Simulation summary

When tetragonal TiGeAs (P4/nmm, tetragonal) is calculated with GGA-PBEsol, the volumetric mass density is 6.69 g/cc, the E$_{compound}$ − E$_{competing}$ phases is 32 meV per atom and the density of states at the Fermi level is 0.37 per eV per atom.

When triclinic Mg$_{2}$VWO$_{6}$ (P1, triclinic) is calculated with r2SCAN+U and HSE06 (remark: signs depend on the cell's orientation), the piezoelectric matrix element d$_{11}$ (strain-charge form) is -0.3 pC/N, the piezoelectric matrix element d$_{12}$ (strain-charge form) is -0.9 pC/N, the piezoelectric matrix element d$_{13}$ (strain-charge form) is 0.8 pC/N, the piezoelectric matrix element d$_{14}$ (strain-charge form) is -2.9 pC/N, the piezoelectric matrix element d$_{15}$ (strain-charge form) is -2.2 pC/N and the piezoelectric matrix element d$_{16}$ (strain-charge form) is 0.9 pC/N.